DFT results

DFT (r2SCAN) predicts that CuRhY3 in No. 146 has a unit cell volume (hexagonal axes) of 1064 Å³, a number of atoms in the cell of 45 and a volume per atom of 23.64 Å³.
DFT-PBEsol predicts that MgZn2PAs in P3m1 has a unit cell volume of 89.29 Å³ and a number of formula units Z of 1.
DFT (r2SCAN) predicts that AlGaHfSi in No. 119 has a unit-cell volume of 128.8 Å³ and a number of atoms in the cell of 8.
PET-OMAD-S (machine-learned potential) gives CNbTi in No. 160 a unit cell volume (hexagonal axes, 9 atoms) of 120.2 Å³.
r2SCAN+rVV10 gives Ba2CdSe3 in No. 62 a unit cell volume of 746.6 Å³, a number of atoms in the cell of 24 and a volume per atom of 31.11 Å³.
r2SCAN+D3(BJ)-ATM gives Al16HfIr2Ti3 in No. 107 a volume of the unit cell of 703.7 Å³ and a number of formula units Z of 2.
DFT (r2SCAN) gives CN2OY4 in No. 166 a conventional cell volume (hexagonal axes, Z = 6) of 730.1 Å³.
DFT-PBEsol gives AsZn2 in No. 129 a cell volume V of 98.83 Å³ and a number of atoms in the cell of 6.
BEEF-vdW predicts that GeHf2N4 in No. 122 has a unit cell volume of 363.0 Å³ and a number of formula units Z of 4.
DFT-PBEsol predicts that Co3CuNi3Pt in No. 115 has a unit cell volume (8 atoms) of 89.69 Å³.
hybrid DFT (HSE06) gives CsSn2O3F3 in F-43m a volume of the conventional unit cell of 1215 Å³ and a number of atoms in the cell of 72.
DFT (r2SCAN) gives SZn in No. 194 a volume of the unit cell (4 atoms) of 79.27 Å³.
PET-OMat-S (machine-learned potential) predicts that Sc3TlIn2Te6 in C2/m has a unit cell volume (24 atoms) of 756.8 Å³ and a volume per atom of 31.53 Å³.
DFT-PBEsol gives CaHg2Na3 in No. 191 a unit-cell volume (6 atoms) of 161.3 Å³ and a volume per atom of 26.88 Å³.
DFT-PBEsol predicts that ordered In0.75Al0.25As in No. 121 has a volume of the conventional unit cell of 427.9 Å³ and a number of atoms in the cell of 16.
r2SCAN+U+rVV10 gives Br8Li3Mn2 in No. 12 a cell volume V of 682.8 Å³ and a number of atoms in the cell of 26.
r2SCAN+rVV10 predicts that As3Cr3Sc in No. 194 has a unit cell volume of 245.3 Å³, a number of formula units Z of 2 and a volume per atom of 17.52 Å³.
MACE-MPA-0 (machine-learned potential) predicts that HfTaAsP in P-6m2 has a unit-cell volume (Z = 2) of 142.7 Å³.
DFT (LDA) gives CoPtSi in No. 194 a volume of the conventional unit cell (6 atoms) of 71.56 Å³ and a volume per atom of 11.93 Å³.
PBE+D3(BJ) predicts that InGaSe2 in P63mc has a volume of the unit cell of 214.7 Å³ and a number of formula units Z of 2.
DFT (r2SCAN) predicts that AlCa2NbO6 in No. 87 has a volume of the unit cell of 222.2 Å³, a number of formula units Z of 2 and a volume per atom of 11.11 Å³.
DFT (r2SCAN) predicts that B6IrReW in No. 8 has a cell volume V of 167.6 Å³ and a number of formula units Z of 2.
r2SCAN+U gives orthorhombic FeHoO3 a volume of the unit cell of 223.0 Å³ and a number of formula units Z of 4.
PET-MAD-S 1.6 (machine-learned potential) gives ordered WRu3Al0.5Ga1.5 in No. 107 a unit cell volume (24 atoms) of 333.6 Å³.
DFT (r2SCAN) gives Al3Nb2Rh in No. 194 a cell volume V of 184.9 Å³ and a number of formula units Z of 2.
PET-OMat-S (machine-learned potential) predicts that FeNi in No. 187 has a cell volume V (2 atoms) of 20.76 Å³.
DFT (r2SCAN) gives CaCo2Zr in No. 123 a unit-cell volume (Z = 1) of 72.16 Å³.
PBE+D3(BJ) gives ScB5N6 in R32 a cell volume (hexagonal axes) of 342.0 Å³, a number of formula units Z of 3 and a volume per atom of 9.499 Å³.
DFT (r2SCAN) gives RhSbV in No. 216 a cell volume V of 223.3 Å³, a number of atoms in the cell of 12 and a volume per atom of 18.61 Å³.
MACE-MPA-0 (machine-learned potential) predicts that In5NP4 in No. 160 has a volume of the unit cell (hexagonal axes, 30 atoms) of 732.0 Å³.
hybrid DFT (HSE06) gives Pb4S5Zn in No. 166 a conventional cell volume (hexagonal axes, Z = 3) of 729.4 Å³ and a volume per atom of 24.31 Å³.
DFT-PBEsol gives fluorite EuF2 a cell volume V of 190.1 Å³ and a number of formula units Z of 4.